DFT results

In2Ga2SSe3 (Pm, no. 6) by rVV10 -> unit cell volume 217.9 Å³, number of formula units Z 1, volume per atom 27.24 Å³
RbAg2F3 (Pmmn, no. 59) by r2SCAN -> unit cell volume (12 atoms) 206.5 Å³, volume per atom 17.21 Å³
ordered Ga0.5Al0.5As (P3m1, no. 156) by GFN1-xTB (tight binding) -> unit cell volume (4 atoms) 91.22 Å³
Sc4AsSb2Bi (P2/m, no. 10) by SCAN+rVV10 -> unit cell volume (Z = 1) 193.2 Å³
CuCdZn2O4 (Pm, no. 6) by PBEsol -> unit cell volume 100.3 Å³, number of atoms in the cell 8
K2PtC2 (P-3m1, no. 164) by PBE -> unit cell volume 122.9 Å³, number of atoms in the cell 5
strontium titanium trioxide (Amm2, no. 38) by r2SCAN -> unit cell volume 120.0 Å³, number of atoms in the cell 10
Ti5Pt6Cu (Immm) by r2SCAN -> unit cell volume (Z = 2) 360.2 Å³
Cd5SSe4 (R-3m) by PET-OMat-S (machine-learned potential) -> unit cell volume (hexagonal axes) 694.7 Å³, number of formula units Z 3
K2PbSnBr6 (P4/mmm) by PBE -> unit cell volume (10 atoms) 415.8 Å³
Ti3GeO8 (Cm, no. 8) by rigid-ion Morse (force field) -> unit cell volume 266.4 Å³, number of formula units Z 2, volume per atom 11.10 Å³
WMoCo6 (P-6m2) by PBEsol -> unit cell volume 88.75 Å³, number of formula units Z 1